Calculated properties

r2SCAN predicts that Li3SbO4 in P2/c has a bulk-to-shear modulus ratio of 1.52, a longitudinal wave velocity of 6.34 km/s, a vt of 3.75 km/s, a Debye velocity of 4.16 km/s, a Debye temperature TD of 586 K and a minimum lattice thermal conductivity of 1.7 W/m-K.
r2SCAN+U predicts that MgV3O7 in Pnma has a bulk-to-shear modulus ratio of 1.97, a longitudinal wave velocity of 6.05 km/s, a vt of 3.33 km/s, a Debye velocity of 3.71 km/s, a Debye temperature TD of 483 K and a minimum lattice thermal conductivity of 1.4 W/m-K.
r2SCAN+U gives FeCoNiF6 in P42nm a bulk-to-shear modulus ratio of 3.17, a longitudinal wave velocity of 6.07 km/s, a vt of 2.86 km/s, a Debye velocity of 3.22 km/s, a Debye temperature TD of 422 K and a minimum lattice thermal conductivity of 1.3 W/m-K.
r2SCAN+rVV10 gives AsP in P21/m a bulk-to-shear modulus ratio of 1.24, a longitudinal wave velocity of 3.93 km/s, a vt of 2.45 km/s, a Debye velocity of 2.70 km/s, a Debye temperature TD of 280 K and a minimum lattice thermal conductivity of 0.60 W/m-K.
r2SCAN+rVV10 gives InZnBa3 in Cmcm (remark: metallic, and in good metals electrons carry most of the heat) a bulk-to-shear modulus ratio of 1.52, a longitudinal wave velocity of 2.57 km/s, a vt of 1.52 km/s, a Debye velocity of 1.69 km/s, a Debye temperature TD of 146 K and a minimum lattice thermal conductivity of 0.26 W/m-K.
r2SCAN predicts that Ir2Ni3Fe2 in C2/m (remark: metallic, and in good metals electrons carry most of the heat) has a bulk-to-shear modulus ratio of 2.36, a longitudinal wave velocity of 5.30 km/s, a vt of 2.76 km/s, a Debye velocity of 3.09 km/s, a Debye temperature TD of 400 K and a minimum lattice thermal conductivity of 1.1 W/m-K.
r2SCAN+rVV10 gives RbHS3 in P21 a bulk-to-shear modulus ratio of 2.55, a longitudinal wave velocity of 3.12 km/s, a vt of 1.58 km/s, a Debye velocity of 1.77 km/s, a Debye temperature TD of 183 K and a minimum lattice thermal conductivity of 0.42 W/m-K.
r2SCAN predicts that Cu2Y3Si4 in C2/m (remark: metallic, and in good metals electrons carry most of the heat) has a bulk-to-shear modulus ratio of 1.43, a longitudinal wave velocity of 6.36 km/s, a vt of 3.82 km/s, a Debye velocity of 4.23 km/s, a Debye temperature TD of 474 K and a minimum lattice thermal conductivity of 1.1 W/m-K.
r2SCAN predicts that GaLa2Si2 in C2/m (remark: metallic, and in good metals electrons carry most of the heat) has a bulk-to-shear modulus ratio of 1.50, a longitudinal wave velocity of 4.95 km/s, a vt of 2.94 km/s, a Debye velocity of 3.26 km/s, a Debye temperature TD of 335 K and a minimum lattice thermal conductivity of 0.72 W/m-K.
r2SCAN+rVV10 gives C17H9Cl2NO3Pb in P-1 a bulk-to-shear modulus ratio of 2.86, a longitudinal wave velocity of 2.91 km/s, a vt of 1.42 km/s, a Debye velocity of 1.60 km/s, a Debye temperature TD of 212 K and a minimum lattice thermal conductivity of 0.64 W/m-K.
r2SCAN+rVV10 gives La2MgS4 in Pnma a bulk-to-shear modulus ratio of 3.08, a longitudinal wave velocity of 4.74 km/s, a vt of 2.26 km/s, a Debye velocity of 2.54 km/s, a Debye temperature TD of 249 K and a minimum lattice thermal conductivity of 0.56 W/m-K.
r2SCAN+rVV10 predicts that TbNaSe2 in R-3m has a bulk-to-shear modulus ratio of 1.49, a longitudinal wave velocity of 3.88 km/s, a vt of 2.31 km/s, a Debye velocity of 2.56 km/s, a Debye temperature TD of 259 K and a minimum lattice thermal conductivity of 0.55 W/m-K.